{"compound": "monoclinic Rh2YCeP2", "space_group": "Pc", "method": "PET-OMat-S (machine-learned potential)", "volume of the conventional unit cell [Å³]": 228.0, "number of formula units Z": 2}
{"compound": "tetragonal InTlSSe", "space_group": "P4/mmm", "method": "PBE", "volume of the conventional unit cell (4 atoms) [Å³]": 102.2}
{"compound": "tetragonal YbCs2Cl4", "space_group": "I4/mmm", "method": "HSE06", "remark": "doubtful", "volume of the conventional unit cell (14 atoms) [Å³]": 520.0, "volume per atom [Å³]": 37.14}
{"compound": "CdI2-type cobalt bromide", "method": "r2SCAN+U+rVV10", "volume of the conventional unit cell (Z = 1) [Å³]": 74.10}
{"compound": "ZrRuN2", "space_group": "P4/mmm", "method": "r2SCAN", "volume of the conventional unit cell (4 atoms) [Å³]": 44.10}
{"compound": "CO2", "space_group": "C2", "method": "LDA", "volume of the conventional unit cell (Z = 8) [Å³]": 215.7}
{"compound": "tetragonal Tl2SeBr6", "space_group": "I4/m", "method": "r2SCAN+rVV10", "volume of the conventional unit cell (18 atoms) [Å³]": 545.6, "volume per atom [Å³]": 30.31}
{"compound": "Mg2MoWSe8", "space_group": "C2", "method": "SCAN+rVV10", "volume of the conventional unit cell [Å³]": 594.1, "number of atoms in the cell": 24}
{"compound": "type-I clathrate K4Si23", "method": "optB88-vdW", "volume of the conventional unit cell [Å³]": 1106, "number of formula units Z": 2}
{"compound": "orthorhombic Ni3ScB2", "space_group": "Imma", "method": "r2SCAN", "volume of the conventional unit cell [Å³]": 243.6, "number of formula units Z": 4}
{"compound": "TiPtAl2", "space_group": "Pmc21", "method": "PET-OMat-S (machine-learned potential)", "volume of the conventional unit cell [Å³]": 124.6, "number of atoms in the cell": 8}
{"compound": "orthorhombic Pd3Co3FeMn", "space_group": "Pmmm", "method": "LDA", "volume of the conventional unit cell (8 atoms) [Å³]": 95.34}
{"compound": "tetragonal dinickel boride", "space_group": "I4/mcm", "method": "PBE", "volume of the conventional unit cell [Å³]": 106.3, "number of atoms in the cell": 12}
{"compound": "cubic AlRh2Ta", "space_group": "Fm-3m", "method": "WC", "volume of the conventional unit cell (16 atoms) [Å³]": 237.9}
{"compound": "tetragonal TiAl2S4", "space_group": "P-4m2", "method": "HSE06+D3", "volume of the conventional unit cell (28 atoms) [Å³]": 492.5}
{"compound": "Na3NbO4", "space_group": "P21", "method": "r2SCAN", "volume of the conventional unit cell [Å³]": 232.3, "number of formula units Z": 2, "volume per atom [Å³]": 14.52}